RbAuO2 (Cmcm)
functional: DFT-r2SCAN
heat capacity at 50 K and constant volume: 31.6 J/(mol K)
heat capacity at 100 K and constant volume: 50.8 J/(mol K)
heat capacity at 200 K and constant volume: 70.8 J/(mol K)
heat capacity at 298 K and constant volume: 82.4 J/(mol K)
heat capacity at 600 K and constant volume: 94.4 J/(mol K)
heat capacity at 1000 K and constant volume: 97.6 J/(mol K)

Hf2TiSi2 (P4/mbm)
functional: DFT-r2SCAN
E_hull: 29 meV per atom
atomization energy per atom: 6.19 eV per atom
N(EF): 0.37 per eV per atom
γ_band: 4.40 mJ/(mol K²)
volumetric mass density: 8.92 g/cc
formation energy per atom including spin-orbit coupling: -0.844 eV per atom

HfPt6Ga (P4/mmm)
functional: DFT-r2SCAN
E_hull: 0.0 meV per atom
atomization energy per atom: 6.24 eV per atom
N(EF): 0.50 per eV per atom
γ_band: 9.44 mJ/(mol K²)
volumetric mass density: 18.98 g/cc
formation energy per atom including spin-orbit coupling: -0.796 eV per atom

Ni3Pd2AuSe8 (R3m)
functional: DFT-r2SCAN
E_hull: 34 meV per atom
atomization energy per atom: 3.57 eV per atom
N(EF): 0.43 per eV per atom
γ_band: 14.3 mJ/(mol K²)
volumetric mass density: 7.32 g/cc
formation energy per atom including spin-orbit coupling: -0.293 eV per atom

Ta4Ge2C (Pbam)
functional: DFT-r2SCAN
E_hull: 55 meV per atom
atomization energy per atom: 7.19 eV per atom
N(EF): 0.37 per eV per atom
γ_band: 6.02 mJ/(mol K²)
volumetric mass density: 13.36 g/cc
formation energy per atom including spin-orbit coupling: -0.463 eV per atom

Hf3Zr3AlBi2 (P-62m)
functional: DFT-r2SCAN
E_hull: 0.0 meV per atom
atomization energy per atom: 5.36 eV per atom
N(EF): 0.20 per eV per atom
γ_band: 4.23 mJ/(mol K²)
volumetric mass density: 10.22 g/cc
formation energy per atom including spin-orbit coupling: -0.413 eV per atom

Ni2GaO4 (Fd-3m)
functional: r²SCAN, quasi-harmonic to first order, at constant pressure, with the electrons' part, if any
r2SCAN-calculated heat capacity Cp at 300 K: 140.0 J/(mol K)

CaCd2C3N6 (C2/m)
functional: DFT-PBEsol
remark: doubtful: it relaxed to a cell whose proportions differ from the given one's by over 8%
ε∞ (isotropic average): 4.181
average linear thermal expansion coefficient at 300 K: 10.02 ×10⁻⁶ K⁻¹
thermodynamic Grüneisen parameter γth at 300 K: 1.134
Cp at 300 K: 210.6 J/(mol K)
298.15 K entropy: 242.8 J/(mol K)
directionally averaged long-wavelength refractive index: 2.045

SrAs (P-62m)
functional: r²SCAN+rVV10
S_vib(50 K): 9.8 J/(mol K)
S_vib(100 K): 30.2 J/(mol K)
S_vib(200 K): 59.8 J/(mol K)
S_vib(298 K): 78.8 J/(mol K)
S_vib(600 K): 113.0 J/(mol K)
S_vib(1000 K): 138.4 J/(mol K)

Sc6PdP2S3 (C2/m)
functional: DFT-r2SCAN
E_hull: 75 meV per atom
atomization energy per atom: 5.40 eV per atom
N(EF): 0.44 per eV per atom
γ_band: 12.5 mJ/(mol K²)
volumetric mass density: 4.01 g/cc

Ti5GaSb2 (I4/mcm)
functional: DFT-r2SCAN
heat capacity at 50 K and constant volume: 40.0 J/(mol K)
heat capacity at 100 K and constant volume: 110.4 J/(mol K)
heat capacity at 200 K and constant volume: 168.8 J/(mol K)
heat capacity at 298 K and constant volume: 184.8 J/(mol K)
heat capacity at 600 K and constant volume: 196.0 J/(mol K)
heat capacity at 1000 K and constant volume: 198.4 J/(mol K)

ScCoIrB2 (I-4m2)
functional: DFT-r2SCAN
E_hull: 40 meV per atom
atomization energy per atom: 6.31 eV per atom
N(EF): 0.37 per eV per atom
γ_band: 4.35 mJ/(mol K²)
volumetric mass density: 9.39 g/cc
formation energy per atom including spin-orbit coupling: -0.661 eV per atom

Ag2CdSnTe3S (Cm)
functional: r²SCAN+rVV10
heat capacity at 50 K and constant volume: 100.8 J/(mol K)
heat capacity at 100 K and constant volume: 153.6 J/(mol K)
heat capacity at 200 K and constant volume: 184.8 J/(mol K)
heat capacity at 298 K and constant volume: 192.8 J/(mol K)
heat capacity at 600 K and constant volume: 197.6 J/(mol K)
heat capacity at 1000 K and constant volume: 199.2 J/(mol K)

Ba3Si23 (Pm-3n)
functional: DFT-r2SCAN
E_hull: 54 meV per atom
atomization energy per atom: 4.47 eV per atom
N(EF): 0.45 per eV per atom
γ_band: 27.8 mJ/(mol K²)
volumetric mass density: 3.25 g/cc

Sr5Pd2Au (I4/mcm)
functional: DFT-r2SCAN
E_hull: 10 meV per atom
atomization energy per atom: 3.12 eV per atom
N(EF): 0.68 per eV per atom
γ_band: 12.72 mJ/(mol K²)
volumetric mass density: 5.51 g/cc
formation energy per atom including spin-orbit coupling: -0.548 eV per atom

Sr2Cu3As4 (P-4m2)
functional: DFT-r2SCAN
E_hull: 13 meV per atom
atomization energy per atom: 3.62 eV per atom
N(EF): 0.18 per eV per atom
γ_band: 3.87 mJ/(mol K²)
volumetric mass density: 6.09 g/cc

KRh2SbP (I4mm)
functional: DFT-r2SCAN
E_hull: 8 meV per atom
atomization energy per atom: 4.26 eV per atom
N(EF): 0.27 per eV per atom
γ_band: 3.25 mJ/(mol K²)
volumetric mass density: 5.82 g/cc
formation energy per atom including spin-orbit coupling: -0.729 eV per atom

ZrSn2 (P6_222)
functional: DFT-r2SCAN
E_hull: 7 meV per atom
atomization energy per atom: 4.50 eV per atom
N(EF): 0.43 per eV per atom
γ_band: 3.03 mJ/(mol K²)
volumetric mass density: 8.00 g/cc
formation energy per atom including spin-orbit coupling: -0.427 eV per atom

Zr4Nb2C3Sb3 (C2/c)
functional: DFT-r2SCAN
E_hull: 51 meV per atom
atomization energy per atom: 6.28 eV per atom
N(EF): 0.48 per eV per atom
γ_band: 13.7 mJ/(mol K²)
volumetric mass density: 7.62 g/cc
formation energy per atom including spin-orbit coupling: -0.767 eV per atom

CaTa6Sn6 (P6/mmm)
functional: DFT-r2SCAN
E_hull: 21 meV per atom
atomization energy per atom: 5.49 eV per atom
N(EF): 0.38 per eV per atom
γ_band: 11.8 mJ/(mol K²)
volumetric mass density: 10.98 g/cc
formation energy per atom including spin-orbit coupling: -0.164 eV per atom

Fe4CoRh (C2/m)
functional: DFT-r2SCAN
E_hull: 18 meV per atom
atomization energy per atom: 4.97 eV per atom
N(EF): 0.45 per eV per atom
γ_band: 6.42 mJ/(mol K²)
volumetric mass density: 8.72 g/cc

La3Ni8Sn (R3m)
functional: DFT-r2SCAN
E_hull: 125 meV per atom
atomization energy per atom: 4.60 eV per atom
N(EF): 0.71 per eV per atom
γ_band: 20.2 mJ/(mol K²)
volumetric mass density: 8.84 g/cc
formation energy per atom including spin-orbit coupling: -0.248 eV per atom

Sc6SiSe3S2 (C2/m)
functional: DFT-r2SCAN
E_hull: 12 meV per atom
atomization energy per atom: 5.32 eV per atom
N(EF): 0.44 per eV per atom
γ_band: 12.4 mJ/(mol K²)
volumetric mass density: 4.24 g/cc

amorphous Ge26Te74
functional: r²SCAN+rVV10
remark: a learned potential made the glass
vibrational contribution to the entropy at 300 K: 5.80 k_B per atom
ZPE: 19.5 meV per atom